| Crystal | Space group | Functional | Result |
|---|---|---|---|
| Ti4SiCN2 | No. 25 | HSE06 hybrid DFT | unit cell volume 102.3 Å³; number of atoms in the cell 8 |
| LuYCo4 intermetallic | No. 216 | PET-OMat-S (machine-learned potential) | cell volume (Z = 4) 358.4 Å³ |
| TlMnO2(OH)·H2O | No. 5 | r²SCAN+U+rVV10 | unit cell volume (Z = 4) 412.2 Å³; volume per atom 11.45 Å³ |
| sodium nitride (NaN3) | No. 166 | MACE-MPA-0 (machine-learned potential) | volume of the unit cell (hexagonal axes, Z = 3) 192.2 Å³ |
| Ca2Pt6As3 | P-62m | r2SCAN meta-GGA | unit cell volume 203.8 Å³; number of atoms in the cell 11; volume per atom 18.53 Å³ |
| SnGe5N8 | No. 82 | DFT (PBEsol) | unit cell volume 332.1 Å³; number of formula units Z 2; volume per atom 11.86 Å³ |
| scandium niobium oxide (ScNbO4) | No. 115 | DFT-LDA | volume of the conventional unit cell 60.79 Å³; number of formula units Z 1 |
| ZrTaN | P4/nmm | r²SCAN+SOC | volume of the unit cell (6 atoms) 86.76 Å³; volume per atom 14.46 Å³ |